Simulation summary

BiIrSe [#198], vacancy on the selenium sublattice (VSe), in the growth that favours it most by r2SCAN with HSE06 band edges (remark: further charges may be stable) => formation energy with the Fermi level at midgap 2.63 eV
CuInZrSe<sub>3</sub> [#63], vacancy on the selenium sublattice (VSe), site 8f at 0 0.37 0.05, in the growth that favours it most by r2SCAN with HSE06 band edges (remark: further charges may be stable) => formation energy with the Fermi level at midgap 1.59 eV
Mg<sub>2</sub>Ga<sub>2</sub>SeS<sub>4</sub> [#164], silicon replacing gallium (SiGa), in the growth that favours it most by r2SCAN+rVV10 with HSE06 band edges (remark: further charges may be stable) => formation energy with the Fermi level at midgap 1.28 eV
AgBi<sub>2</sub>InS<sub>5</sub> [#36], bismuth on the indium site (BiIn), in the growth that favours it most by r2SCAN with HSE06 band edges (remark: further charges may be stable) => formation energy with the Fermi level at midgap -0.10 eV
MgHgZn<sub>2</sub>Se<sub>4</sub> [#121], vacancy on the zinc sublattice (VZn), in the growth that favours it most by r2SCAN+rVV10 with HSE06 band edges (remark: further charges may be stable) => formation energy with the Fermi level at midgap 1.43 eV
lapieite (CuNiSbS<sub>3</sub>), tin replacing antimony (SnSb), in the growth that favours it most by r2SCAN with HSE06 band edges => formation energy with the Fermi level at midgap 0.56 eV
Cd<sub>5</sub>TeS<sub>4</sub> [#119], nitrogen replacing sulfur (NS), site 4f at 0 0.5 0.64, in the growth that favours it most by r2SCAN+rVV10 with HSE06 band edges => formation energy with the Fermi level at midgap 2.71 eV